NiTa₂S₅ (Cmcm, #63) was studied in HSE06, corrected for spin-orbit coupling, where its formation energy equals -1.05 eV/atom. NpCu₃Cl₈ (P1̄, #2) was studied in r2SCAN+rVV10, where its site moments (Np) equals 2.94 μB. Ba2AuAs (Fm-3m) was studied in DFT-r2SCAN (remark: with spin-orbit coupling), where its energy above competing phases equals 36 meV/atom. Ni₂NpSi₂ (I4/mmm, #139) was studied in DFT-r2SCAN, where its volume equals 15.1 Å³/atom. Within DFT-r2SCAN, La₂NCl₂F (Ibam, #72) is found to have an electrons per atom (filled shells, Cl 3p) of 5.5, a band centre from the valence band top (filled shells, Cl 3p) of -3.16 eV, an electrons per atom (filled shells, F 2p) of 5.5 and a band centre from the valence band top (filled shells, F 2p) of -5.35 eV. Rh₂BiO₅ (Pnma, #62) was studied in DFT-r2SCAN, where its interband ε2 (0.5 eV) equals 11, its interband ε2 (0.75 eV) equals 13, its interband ε2 (1 eV) equals 8.0, its interband ε2 (1.25 eV) equals 6.0, its interband ε2 (1.5 eV) equals 3.8 and its interband ε2 (2 eV) equals 3.2. Within DFT-r2SCAN, Sr3Ag2Sn4 (C2/m) is found to have an absorption of a small sphere in water (400 to 700 nm) of 13 μm²/μm³ and an absorption of a small sphere in water (700 to 1350 nm) of 6.9 μm²/μm³. Zn₃MgS₃Te (P3m1, #156) was studied in DFT-PBEsol, where its lowest optical phonon at the zone centre (negative if imaginary) equals 37.32 cm⁻¹.